Simulation summary

## orthorhombic Ag₃TiF₈ (C222, No. 21)
DFT-r2SCAN results
magnetization: 0.056 T
spin polarization at the Fermi level: -98 %

## Fm-3m SrS(100) on P4/nmm NaMgAs(001)
r2SCAN+rVV10 results
interfacial work of separation: 0.860 J/m2
minimum distance across the interface d_min: 2.63 Å
interface dipole: 0.700 eV

## tetragonal Y₃Cu₂Al (P4/mmm, No. 123)
DFT-r2SCAN results
4d-projected electron count per Y site in the occupied bands: 2.2
occupied Y 4d band centre relative to E_F: -1.98 eV
3d-projected electron count per Cu site in the occupied bands: 9.7
occupied Cu 3d band centre relative to E_F: -3.16 eV
3p-projected electron count per Al site in the occupied bands: 2.3
occupied Al 3p band centre relative to E_F: -1.99 eV

## tetragonal RbAgO (I4/mmm, No. 139)
DFT-r2SCAN results
electronic dielectric constant: 3.56
vibrational part of the static dielectric constant: 2.49
refractive index: 1.89
n_max − n_min: 0.211
normal-incidence reflectance below the band gap: 0.094
electronic part of the polarisability (α_el): 8.03 Å³ per formula unit

## hafnium nitride (100) on a copper selenophosphate (010) substrate
r2SCAN+rVV10 results
minimum distance across the interface d_min: 2.60 Å
interface dipole: -2.40 eV

## hexagonal La₃MgAlS₇ (P6₃, No. 173), calcium replacing lanthanum (CaLa)
DFT-HSE06 results
(−1/+1) thermodynamic transition level above the valence band edge: 0.43 eV
(−1/+1) thermodynamic transition level below the conduction band edge: 2.94 eV

## YMg2Pt9 (P4/mmm)
DFT-r2SCAN results
Y 4d projected DOS at the Fermi level (states/eV per Y atom): 0.37
Pt 5d projected DOS at the Fermi level (states/eV per Pt atom): 0.82

## C8N4H24BrCl (P21)
DFT-HSE06 results
computed bandgap: 6.31 eV